Computed values

- WₓMo₁₋ₓC (x = 0.233) (P6̄m2), statistically disordered mixed crystal: r2SCAN enthalpy of formation -0.2 eV/atom
- Na₂CeAcTe₄ (P2/m): r2SCAN+rVV10 b-axis electron effective mass 12 m_e, electron m* at 5° relative to the c axis 35 m_e
- C₉H₁₄F₆N₂O₄ (P2₁): r2SCAN+D3(BJ) (remark: doubtful) hole effective mass (harmonic mean over directions) 8.837 m_e
- Au3Cr7O12 (P63/mcm), carriers: holes: HSE06 (remark: without spin-orbit coupling) HSE06 hole effective mass along the lightest direction 0.42 m_e, assured hole DOS mass m_dh calculated with the HSE06 hybrid functional 4.67 m_e, hole Fermi surface complexity factor (HSE06) 20.4, assured HSE06 complexity factor for holes 20.4, minimum same-k energy spacing between the topmost valence band and the next near the valence band maximum in HSE06 0.00 eV
- ZnGa₂SiSb₄ (I4̄2m): r2SCAN+rVV10 enthalpy of formation -0.1 eV/atom
- MnFe₃Al₄ (I4/mmm): r2SCAN mean E_vac for a set of vacancies 1.06 eV
- WRh₂Cu (Pmmn): r2SCAN mean net atomic charge of W from Bader analysis 1.05 e, mean net atomic charge of Rh from Bader analysis -0.53 e, mean net atomic charge of Cu from Bader analysis 0.01 e
- WMo₂O₆ (P4₂/mnm): r2SCAN V/N 11 A^3/atom
- Nb₃Hg (Pm3̄n): r2SCAN (remark: without LO-TO splitting) highest optical phonon frequency at Γ 194 cm⁻¹
- β1-NiZn (P4/mmm), (001) surface, ending in half a plane of Zn over Ni: r2SCAN surface energy 2.1 J m-2
- Ti₈Pd (I4/mmm): HSE06 density of states within about 0.2 eV of the Fermi energy 1.188 states/eV per atom
- Zr₃P (Pnma): r2SCAN volume-normalised absorption cross-section of a small spherical particle in water over 400–700 nm 14 μm²/μm³, volume-normalised absorption cross-section of a small spherical particle in water over 700–1350 nm 4.5 μm²/μm³